DFT results

HSE run on Pb₅Zr₂Ti₃O₁₅ (PZT 40/60) (space group Pmm2) finished: magnetic moment per atom = 0.0 μB per atom
r2SCAN+U run on Mg₂CoWO₆ (space group R3) finished: ΔE_hull = 30 meV per atom, mass per unit volume = 6.07 g/cm³
r2SCAN+U run on TlNi(CO3)2 (space group R-3) finished: C–O nearest-neighbor distance = 1.29 angstrom, Ni–O nearest-neighbor distance = 2.06 angstrom, Tl–O nearest-neighbor distance = 2.51 angstrom
r2SCAN+rVV10 run on ottemannite Sn2S3 (space group Pnma) finished: average Bader charge of Sn = 1.38 e, average Bader charge of S = -0.92 e